DFT results

| Crystal | Symmetry | Functional | Real dielectric function ε1(633 nm) | Dielectric loss factor ε″ at 633 nm wavelength |
|---|---|---|---|---|
| SrAu4In6 | I-42m | r2SCAN | -16 | 21 |
| Ni6Sb | R-3m | r2SCAN | -4.6 | 17 |
| tetragonal Y2Cu3Ga5 | P-4m2, #115 | r2SCAN | -2.1 | 17 |
| LaFeNi4 | P-6m2 | r2SCAN | -7.4 | 26 |